At the r²SCAN+rVV10 level, non-crystalline Si0.67H0.23N0.1 (2.330 g/cc) (remark: a learned potential made the glass) shows a system pressure of 4.2 GPa.
According to r²SCAN+rVV10, non-crystalline C53N14O7Si26 (2.955 g/cc) (remark: a learned potential made the glass) has a system pressure of 8.6 GPa.
At the r²SCAN+rVV10 level, non-crystalline H0.48Si0.3N0.22 (2.353 g/cc) (remark: a learned potential made the glass; the glass is under strong stress) shows a system pressure of 10.9 GPa.
According to r²SCAN+rVV10, non-crystalline Si0.83N0.17 (2.543 g/cc) (remark: a learned potential made the glass) has a system pressure of 2.4 GPa.
According to r²SCAN+rVV10, non-crystalline Si0.17C0.83 (2.318 g/cc) (remark: a learned potential made the glass) has a system pressure of -4.2 GPa.
According to r²SCAN+rVV10, non-crystalline Si0.36H0.35C0.29 (2.078 g/cc) (remark: a learned potential made the glass) has a system pressure of -2.4 GPa.